r²SCAN+U gives monoclinic NaFeW2O8 (sodium iron double tungstate) [P2/c, monoclinic] a distance to the next valence band of its spin of 0.06 eV.

r²SCAN+U predicts that monoclinic VP2O7 [C2/c, monoclinic] (remark: the magnetic order is undecided) has a net moment of 0.00 μB/atom.

HSE06 + spin-orbit coupling predicts that rhombohedral HgCdSeS [R3m, rhombohedral] has a undoped Seebeck coefficient with scattering by density of states (300 K) of -972 μV/K, a undoped Seebeck coefficient with scattering by density of states (600 K) of -489 μV/K and a undoped Seebeck coefficient with scattering by density of states (900 K) of -319 μV/K.

DFT (r2SCAN) gives trigonal Rb3SmV2O8 [P-3m1, trigonal] a hole mass (in the ab plane) of 4.4 m_e and a hole mass (along c) of 4.1 m_e.

r²SCAN+U gives trigonal FrGdMo2O8 [P-3m1, trigonal] a nearest neighbours (Mo–O) of 1.72 Å, a nearest neighbours (Gd–O) of 2.28 Å and a nearest neighbours (Fr–O) of 3.36 Å.

DFT (r2SCAN) predicts that tetragonal YHfCu4 [P4/mmm, tetragonal] has a states at the Fermi level of 0.37 per eV per atom.

DFT (r2SCAN) gives trigonal SrCaNi2P2 [P-3m1, trigonal] an absorption of a small sphere in water (400 to 700 nm) of 35 μm²/μm³ and an absorption of a small sphere in water (700 to 1350 nm) of 5.3 μm²/μm³.

DFT (PBEsol) predicts that cubic LaScAl2 [Fm-3m, cubic] has a lowest optical phonon at the zone centre (negative if imaginary) of 176.4 cm⁻¹, an electron-phonon coupling constant λ of 0.243 and an electrons' mean free path at 300 K of 8.458 nm.

r²SCAN+rVV10 and r²SCAN gives tetragonal CdZn3Se4 [P-4m2, tetragonal] (remark: signs depend on the cell's orientation) a piezoelectric strain coefficient (d15) of -4.1 pC/N and a piezoelectric strain coefficient (d31) of -1.2 pC/N.

GLLB-SC gives monoclinic Ge3Si [C2/m, monoclinic] (+1.5% uniaxial strain parallel to [100]) a computed smallest direct gap of 0.783 eV.

r²SCAN with HSE06 band edges predicts that S on B's site in SrB2S4 [P21/c] (site 4e at 0.27 0.73 0.82) (remark: further charges may be stable) has a zero phonon line (hole capture at charge -3) of 2.14 eV, a relaxation energy (hole capture at charge -3) of 0.52 eV, a mean phonon energy (hole capture at charge -3) of 33 meV, a lower bound on the Huang Rhys factor (hole capture at charge -3) of 15.8, a classical barrier to nonradiative capture (hole capture at charge -3) of 1.27 eV and an emission peak if radiative (hole capture at charge -3) of 1.62 eV.

r²SCAN+rVV10 predicts that trigonal CsCuCdCl6 [P312, trigonal] has an energy above hull of 81 meV/atom, a cohesive energy of 2.81 eV/atom and a density of 3.12 g/cm³.

hybrid DFT (HSE06) gives the point defect O_{S} in monoclinic RuPS [P21/c, monoclinic] (remark: further charges may be stable) a transition level above valence band (+2/0) of 0.17 eV, a transition level below conduction band (+2/0) of 1.07 eV, a transition level above valence band (0/-1) of 0.72 eV, a transition level below conduction band (0/-1) of 0.51 eV, a transition level above valence band (-1/-2) of 1.09 eV and a transition level below conduction band (-1/-2) of 0.15 eV.

r²SCAN+U predicts that triclinic CoMn2V3(PO4)6 [P1, triclinic] has a bulk modulus of 134 GPa.

DFT (r2SCAN) predicts that tetragonal Y4Mg3Cu [P4/mmm, tetragonal] has an elastic constant (C11) of 77.5 GPa, an elastic constant (C12) of 34.2 GPa, an elastic constant (C13) of 39.7 GPa, an elastic constant (C33) of 56.9 GPa, an elastic constant (C44) of 38.1 GPa and an elastic constant (C66) of 36.9 GPa.

r²SCAN+rVV10 predicts that rhombohedral Cs2Rb2ZnAs2 [R-3m, rhombohedral] (T = 300 K) has a median free path (heat carriers) of 11 nm, a median speed (heat carriers) of 1.3 km/s and a median lifetime (heat carriers) of 7.4 ps.

DFT (r2SCAN) predicts that tetragonal Fe2RuPt9 [P4/mmm, tetragonal] has an electrons per atom (filled shells, Fe 3d) of 6.3, a band centre from the Fermi level (filled shells, Fe 3d) of -4.24 eV, an electrons per atom (filled shells, Ru 4d) of 7.1, a band centre from the Fermi level (filled shells, Ru 4d) of -3.02 eV, an electrons per atom (filled shells, Pt 5d) of 9.0 and a band centre from the Fermi level (filled shells, Pt 5d) of -3.72 eV.

hybrid DFT (HSE06) predicts that the point defect V_{As} in orthorhombic SrCaMgSbAs [Cmc21, orthorhombic] has a transition level above valence band (+2/+1) of 0.19 eV, a transition level below conduction band (+2/+1) of 1.37 eV, a transition level above valence band (+1/0) of 1.29 eV and a transition level below conduction band (+1/0) of 0.27 eV.

DFT (r2SCAN) gives hexagonal Ti2Mn3Al [P63/mmc, hexagonal] a permittivity at 633 nm (ε1) of -1.1 and a permittivity at 633 nm (ε2) of 26.

r²SCAN+rVV10 gives monoclinic CmI2Br [C2/m, monoclinic] a computed band gap of 2.72 eV.

DFT (PBEsol) predicts that TaAlSeCl4 [C2] (on the lattice of TaGaSeCl4) has a lowest optical phonon at the zone centre (negative if imaginary) of -77.58 cm⁻¹.

DFT (r2SCAN) gives monoclinic Na2Mn2TiS6 [C2/m, monoclinic] a mean Bader charge (Na) of 0.86 e, a mean Bader charge (Mn) of 1.35 e, a mean Bader charge (Ti) of 1.91 e and a mean Bader charge (S) of -1.05 e.

DFT (r2SCAN) gives half-Heusler TiPtGe [F-43m, cubic] a highest phonon frequency of 303 cm-1, a highest longitudinal phonon frequency at gamma of 272 cm-1, a mean phonon frequency of 190 cm-1, a Debye temperature of the mean phonon frequency of 365 K, a widest phonon gap of 39 cm-1 and a zero point energy of 35.4 meV/atom.

hybrid DFT (HSE06) predicts that FeNiRhIr [Pmm2] has a computed band gap of 0.00 eV.

hybrid DFT (HSE06) gives monoclinic Ca2Ge3O8 [C2/m, monoclinic] a computed band gap of 5.06 eV.

DFT (r2SCAN) gives an amorphous HfxSn1−xO2 (x = 0.7)/Si gate stack (remark: a learned potential made the glass; this method failed its lab check) an insulator density of 7.950 g/cm³ and an insulator's optical permittivity of 3.957.

PET-MAD-S 1.6 (machine-learned potential) gives tetragonal Sc2Ag2Cu2MgIn [P-4m2, tetragonal] (remark: without LO-TO splitting) a top optical phonon of 252 cm-1.

PET-OMAD-S (machine-learned potential) predicts that orthorhombic Ag2HgGeSe2Te2 [Fmm2, orthorhombic] (remark: without LO-TO splitting) has a top optical phonon of 235 cm-1.

r²SCAN with HSE06 band edges gives the point defect C_{i} in orthorhombic MgB2C2 [Cmce, orthorhombic] (remark: further charges may be stable) an emission width at 300 K (electron capture at charge 0) of 0.35 eV.

DFT (r2SCAN) predicts that Y at infinite dilution in cubic Co2MnAl [Fm-3m, cubic] (remark: it replaces Mn) has a heat of solution at saturation of 2.04 eV, a change of volume of 13.3 Å³ per solute atom and a solute moment of -0.2 μB.

DFT (r2SCAN) predicts that Rb2Pd3PtO6 [R-3m] has an energy of formation of -0.93 eV/atom.

r²SCAN + spin-orbit coupling predicts that trigonal NaSrYH6 [P3, trigonal] has a valence spin splitting of 0.00 meV, a valence spin splitting coefficient α of 0.05 eV Å and a conduction spin splitting of 7 meV.